DFT results

DFT (PBEsol) gives Y3GaC (No. 221) a unit-cell volume (5 atoms) of 111.0 Å³. DFT (r2SCAN) gives Mg8PtGa2 (C2/m) a unit cell volume (Z = 2) of 430.8 Å³. DFT (r2SCAN) gives Co3B (No. 121) a volume of the unit cell of 294.0 Å³ and a number of atoms in the cell of 32. DFT (PBEsol) predicts that V4ZnSnC2 (P-6m2) has a volume of the unit cell of 99.09 Å³ and a number of atoms in the cell of 8.